DFT results

DFT (r2SCAN) gives α-rhombohedral elemental boron (-2.4% (0001) biaxial strain) an E(ε) − E(0) of 15.82 meV per atom and a direction-averaged in-plane stress σip (positive for tension) of -15.44 GPa.
As measured, Al4C3 (R-3m) has a formation enthalpy of -208.8 kJ/mol, or -0.3092 eV/atom (298.15 K). DFT (r2SCAN) predicts that rhombohedral Al4C3 (R-3m) has a heat of formation of -0.3 eV/atom.
DFT (r2SCAN) predicts that tetragonal Rh4CoV4 (No. 139) has a ħω_p (intraband, unscreened) of 3.16 eV, a lowest bare plasma energy over all polarisations of 2.88 eV, a first (lowest) plasmon energy of 11.88 eV, a solar energy absorption of an opaque layer of 33 %, a luminous transmittance of a 10 nm thick film of 8 % and a width of the energy range where the principal components of Re ε differ in sign of 0.00 eV.
r2SCAN+rVV10 with HSE06 band edges predicts that antisite As on the In sublattice (As_In) in chalcopyrite GaInAs2 (at the chemical potential limit most favorable to the defect) has an E_form (EF at midgap) of 1.27 eV.
DFT (r2SCAN) gives the (0 0 1) surface of tetragonal Ir2Ta2Sr (No. 139) a surface energy σ of 1.3 J m⁻².
r2SCAN+rVV10 predicts that tetragonal C24H24BN (No. 121) has a calculated smallest direct band-gap energy Eg,dir of 4.09 eV.
hybrid DFT (HSE06) gives hexagonal titanium monosulphide (No. 189) a DOS near EF (about ±0.2 eV) of 0.326 states/eV per atom.
MACE-MPA-0 (machine-learned potential) gives tetragonal Ni5Pt4 (No. 139) a heat of formation of -0.1 eV/atom.
DFT (r2SCAN) predicts that orthorhombic Pt3La2As (No. 69) has a heat of formation of -1.3 eV/atom.
DD-RSH-CAM predicts that Zr at the La position (Zr_La) in hexagonal SnCuLa3Se7 (No. 173) has an E(0/1+) - E_VBM of 1.80 eV, an E_CBM - E(0/1+) of 0.64 eV, an E(1-/0) - E_VBM of 2.11 eV and an E_CBM - E(1-/0) of 0.32 eV.
DFT (r2SCAN) predicts that tetragonal Ga3Rh4Ti (No. 123) has a bulk modulus B of 214 GPa.
hybrid DFT (HSE06) gives the (1 1 0) surface of tetragonal CuMo4Nb5 (No. 123) (9.1 Å slab) (remark: doubtful: it includes the strain energy of another functional's geometry) a surface energy σ of 2.6 J m⁻².
r2SCAN+D3(BJ) predicts that B2PAs (I-42d) (-4.5% uniaxial strain along [110]) (remark: doubtful) has a static k value of 9.
DFT (r2SCAN) gives Pd6PtGa2 (Fmmm) a modulus of rigidity (G) of 39.8 GPa, a modulus of elasticity of 111 GPa, a Poisson ratio (ν) of 0.40, a calculated density of 12.1 g/cc, a K of 177 GPa and a universal anisotropy of 3.8.
r2SCAN+U predicts that CsLiUI6 (P-31c) has a ηQ(I) of 0.66, an I quadrupolar coupling constant CQ (absolute value) of 236 MHz and a highest zero-field quadrupole resonance frequency of the I nuclei of 66.0 MHz.
DFT (r2SCAN) predicts that a neutral missing Tb atom (v_Tb) in monoclinic PbIr2Tb2 (No. 15) (Tb-rich) has a defect formation energy of 3.3 eV.
DFT (r2SCAN) predicts that a film of Sc2Pt on O-terminated diamond (001) has a specific interface energy γi of -5.50 J m⁻².
DFT (r2SCAN) predicts that hexagonal GaCo3Y2 (No. 194) has an Im ε_inter at ħω = 0.5 eV of 58, an Im ε_inter at ħω = 0.75 eV of 46, an Im ε_inter at ħω = 1 eV of 43, an Im ε_inter at ħω = 1.25 eV of 35, an Im ε_inter at ħω = 1.5 eV of 29 and an Im ε_inter at ħω = 2 eV of 22.
hybrid DFT (HSE06) predicts that double perovskite MnSr2TeO6 (No. 14) has a magnitude of the largest Mn magnetic moment within atomic spheres of 4.21 μB.
a dielectric-dependent hybrid with spin–orbit coupling predicts that the K0.5Ag0.5NbO3/KTaO3 heterojunction, (001) orientation, at the in-plane lattice constant of SrTiO3 has a valence band lineup (K0.5Ag0.5NbO3 measured from KTaO3) of 0.698 eV, a calculated band gap Eg of K0.5Ag0.5NbO3 of 2.588 eV and a calculated band gap Eg of KTaO3 of 3.854 eV.
DFT (r2SCAN) predicts that CrB-type yttrium monosilicide has a vib. free energy (50 K) of 39 meV per atom, a vib. free energy (100 K) of 36 meV per atom, a vib. free energy (200 K) of 22 meV per atom, a vib. free energy (298 K) of -2 meV per atom, a vib. free energy (600 K) of -118 meV per atom and a vib. free energy (1000 K) of -330 meV per atom.
DFT-PBEsol predicts that the (1 0 0) surface of tetragonal yttrium nickel borocarbide (No. 139) (7.0 Å slab) has an E_vac − EF of 4.2 eV.
DFT (r2SCAN) predicts that Ge substituting for Nb in ScNbO4 (Pnc2) (1 in 8) has a cell spin magnetic moment of 1 μB and a largest on-site spin moment of 0.255 μB.
r2SCAN+rVV10 with HSE06 band edges gives As at the Ge position (As_Ge) in cristobalite-like germanium(IV) selenide (No. 122) a zero-phonon line for electron capture in charge state 0 of 1.25 eV, a relaxation energy for electron capture in charge state 0 of 0.45 eV, a mean phonon energy ħω for electron capture at q = 0 of 20 meV, a Huang–Rhys factor (lower bound) for electron capture in the 0 charge state of 22.3, a classical barrier for nonradiative electron capture in the 0 charge state of 0.35 eV and a vertical emission energy for radiative electron capture by the 0 state of 0.80 eV.
r2SCAN+U predicts that trigonal Mn2CdTl3F9 (No. 164) has a conduction-band effective mass of 0.56 m_0.
DFT (r2SCAN) gives Zr4Zn3In (P4/mmm) a volume-normalized absorption cross section of a small nanosphere in water (400–700 nm) of 14 μm²/μm³ and a volume-normalized absorption cross section of a small nanosphere in water (700–1350 nm) of 4.8 μm²/μm³.
hybrid DFT (HSE06) gives monoclinic dibarium titanate (No. 14) (temperature: 300) a lattice thermal conductivity along the c axis at 300 K (BTE, HSE06) of 0.93 W/mK.
DFT (r2SCAN) gives Nb2W3Mo3 (Immm) (remark: metallic, and in good metals electrons carry most of the heat) a bulk modulus divided by modulus of rigidity of 2.25, a compressional wave velocity of 5.66 km s⁻¹, a shear wave velocity of 2.99 km s⁻¹, an average speed of sound of 3.34 km s⁻¹, a Debye temp. of 393 K and a minimum lattice thermal conductivity of 1.0 W/mK.
r2SCAN+rVV10 gives cubic Pd3Sn (111) on hexagonal Ru (0001), coincidence cell 2 a work per unit area to separate the interface into two free surfaces of 3.58 J m⁻², a smallest cross-interface atomic separation of 2.56 Å and a contact potential difference of -0.390 eV.
DFT (r2SCAN) gives tetragonal Al4CuNi3Y2 (No. 115) an Y-4d N(EF) per eV per Y atom of 0.97, a Ni-3d N(EF) per eV per Ni atom of 0.61, a Cu-3d N(EF) per eV per Cu atom of 0.12 and an Al-3p N(EF) per eV per Al atom of 0.56.
r2SCAN+rVV10 gives P at the N position (P_N) in hexagonal WCa3N3 (No. 176) (1 of 12 replaced) (remark: doubtful: it includes the strain energy of another functional's geometry) a ΔE_sub of 1.2 eV.
r2SCAN with HSE06's shift gives a-Ge0.36Se0.36Sb0.28 (remark: a learned potential made the glass) an optical constant n at 1550 nm of 4.482.